DFT results

According to PBE, Ba1 O6 Sr1 Ti2 (space group P4/mmm, no. 123) has a volume of the unit cell of 126.8 Å³, a number of atoms in the cell of 10 and a volume per atom of 12.68 Å³.
At the r2SCAN+rVV10 level, Hf1 In1 Te5 Y1 (space group P3, no. 143) shows a volume of the unit cell (Z = 8) of 2204 Å³.
At the r2SCAN level, E-Mg3Cr2Al18 shows a volume of the unit cell of 2990 Å³ and a number of atoms in the cell of 184.
At the r2SCAN level, Co6 Ge4 Si1 Sn1 (space group P6/mmm, no. 191) shows a volume of the unit cell (12 atoms) of 164.9 Å³.
According to PBE, Hf5 Lu2 O13 (space group P1, no. 1) has a volume of the unit cell of 238.8 Å³ and a number of formula units Z of 1.
At the r2SCAN level, Pd1 Sc1 Zn1 (space group Cmcm, no. 63) shows a volume of the unit cell of 204.6 Å³ and a number of formula units Z of 4.
At the r2SCAN+D3(BJ) level, zinc-blende BeS (space group F-43m, no. 216) shows a volume of the unit cell of 113.9 Å³ and a number of atoms in the cell of 8.
According to PBEsol, BeZnSe2 (space group P3m1) has a volume of the unit cell (4 atoms) of 78.57 Å³.
According to PET-OMAD-S (machine-learned potential), Rb2HCl (space group P4/mmm) has a volume of the unit cell (Z = 1) of 129.0 Å³ and a volume per atom of 32.25 Å³.
At the MACE-MPA-0 (machine-learned potential) level, Fe1 La2 O6 Sc1 (space group P4/mmm, no. 123) shows a volume of the unit cell (Z = 1) of 128.4 Å³.
According to LDA, lithium niobite (LiNbO2) has a volume of the unit cell (8 atoms) of 73.15 Å³ and a volume per atom of 9.143 Å³.
According to r2SCAN, Ba8 Nb4 O24 Ti3 (space group P3m1, no. 156) has a volume of the unit cell (Z = 1) of 549.9 Å³ and a volume per atom of 14.10 Å³.